DFT-PBEsol run on ScInGaAl2N5 (Cm) finished: volume of the conventional unit cell = 244.7 Å³, number of formula units Z = 2
HISS run on Mg5Au3 (Cmmm) finished: volume of the conventional unit cell (Z = 2) = 296.0 Å³
DFT-PBE run on LiHSe (P61) finished: volume of the conventional unit cell = 418.9 Å³, number of atoms in the cell = 18, volume per atom = 23.27 Å³
DFT-PBEsol run on Pb2Ge3C5 (C2) finished: volume of the conventional unit cell (Z = 2) = 287.8 Å³, volume per atom = 14.39 Å³